Simulation summary

According to r²SCAN+rVV10, a (101̄0) slab of AlPdLu (space group P6̄2m) (18.6 Å thick layer) has a calculated band gap of 0.0 eV.
According to hybrid DFT (HSE06), GaC3NH12 (space group R3m) has a calculated band gap of 6.9 eV.